DFT results

| Formula | Symmetry | Method | Result |
|---|---|---|---|
| Zn3SiGe2C3S3 | P31m | LDA | unit cell volume (12 atoms) 170.1 Å³ |
| LaMoSbO6 | P21/c | r²SCAN | volume of the unit cell 554.4 Å³; number of atoms in the cell 36 |
| gamma′-Fe4N | Pm-3m | optB86b-vdW | unit cell volume 53.15 Å³; number of atoms in the cell 5; volume per atom 10.63 Å³ |
| K2CuAlF6 | I4/mmm | r²SCAN+rVV10 | cell volume V (20 atoms) 261.6 Å³ |